Calculated properties

crystal, theory, result, expt.
orthorhombic Ca2Ge(100)/hexagonal WSe2(0001) interface, r²SCAN+rVV10 with HSE06 band edges, VBM of Ca2Ge relative to WSe2 1.31 eV; CBM of Ca2Ge relative to WSe2 0.591 eV, -
trigonal La2O3(0001)/TiO2(101) (I41/amd) interface, r²SCAN+rVV10 with HSE06 band edges, VBM of La2O3 relative to TiO2 0.59 eV; CBM of La2O3 relative to TiO2 2.27 eV, -
cubic HfO2(110)/cubic C(110) interface, r²SCAN+rVV10 with HSE06 band edges, VBM of HfO2 relative to C -2.93 eV; CBM of HfO2 relative to C -2.80 eV, "C on HfO2: Schottky barrier for electrons 2.05 eV (graphene contact); the interface of C with HfO2: valence band offset 2.6 eV (C's edge is the higher, 120 C ALD film on H-terminated diamond)"
"cubic CdF2(110)/fluorite CaF2(110) interface, lattice match 2", r²SCAN+rVV10 with HSE06 band edges, VBM of CdF2 relative to CaF2 0.300 eV; CBM of CdF2 relative to CaF2 -3.97 eV, "the interface of CaF2 with CdF2: conduction band offset 2.9 eV (CaF2's edge is the higher, film, on Si(111), XPS)"
tetragonal BiOI(001)/hexagonal MoSe2(0001) interface, r²SCAN+rVV10 with HSE06 band edges, VBM of BiOI relative to MoSe2 -1.50 eV, -
F-43m CdSe(110) on Fm-3m CaF2(110), r²SCAN+rVV10 with HSE06 band edges, VBM of CdSe relative to CaF2 3.63 eV; CBM of CdSe relative to CaF2 -4.47 eV, -
"cubic PbS(100)/rock-salt MgO(100) interface, lattice match 2", r²SCAN+rVV10 with HSE06 band edges, VBM of PbS relative to MgO 2.23 eV; CBM of PbS relative to MgO -4.02 eV, -
cubic CdF2(110)/orthorhombic SrBi2Ta2O9(100) interface, r²SCAN+rVV10 with HSE06 band edges, VBM of CdF2 relative to SrBi2Ta2O9 -2.21 eV; CBM of CdF2 relative to SrBi2Ta2O9 -0.73 eV, -